Compound	Space group	Method	Result	measured
MnF2	Pa-3	r2SCAN+U+rVV10	crystallographic density Dx 4.33 g/cm^3	MnF2 (rutile, P42/mnm): density 3.926 g/cm³ (293 K, bulk density)
HfSiC2	R3m	DFT-PBE	wavenumber of the lowest-lying optical phonon at the Brillouin zone centre (negative if imaginary) 134.4 cm⁻¹	-
PbBi2S4	R-3m	DFT-PBEsol	high-frequency relative permittivity 14.60; lowest optical phonon frequency ω_opt(Γ) 32 cm⁻¹; highest zone-centre vibrational frequency including the LO shift 250 cm⁻¹	-
Pr2CuScO6	P21/c	DFT-r2SCAN	volume 12.3 Å³/atom	-
LuCuSe2	P3m1	r2SCAN+rVV10	formation enthalpy -1.36 eV/atom	-
Na6Pt3H10	Fmmm	DFT-HSE06	calculated bandgap 1.20 eV	-
B2 VRu	Pm-3m	DFT-PBEsol	compression modulus 276 GPa	-
CrVN2	P63/mmc	DFT-r2SCAN	maximum on-site magnetic moment 2.10 μB; E(lowest non-FM order) − E(FM) -415.4 meV per magnetic atom	-